crystal & space group & functional & result \\
\hline
Zn$_8$IrNi$_2$ & Cmmm & DFT-r2SCAN & volume of the conventional unit cell (Z = 2) 300.5 Å³ \\
BeCd4Zn3Se8 & Pm & MACE-MPA-0+D3(BJ) (machine-learned potential) & volume of the conventional unit cell 397.1 Å³; number of formula units Z 1 \\